DFT results

AgMo(SO4)2 (C2/m); r2SCAN+U; density: 4.09 g/cm³
Zr3AuO (Cmcm); DFT-r2SCAN; density: 9.24 g/cm³; energy above competing phases: -11 meV/atom; cohesive energy: 6.12 eV/atom; states at Fermi level: 0.65 per eV per atom
Hf3Ru2Pb2 (I4/mmm); DFT-r2SCAN; density: 12.82 g/cm³; energy above competing phases: 115 meV/atom; cohesive energy: 5.74 eV/atom; states at Fermi level: 0.74 per eV per atom
NiCr2O7 (Pa-3); r2SCAN+U; density: 2.96 g/cm³; energy above competing phases: 31 meV/atom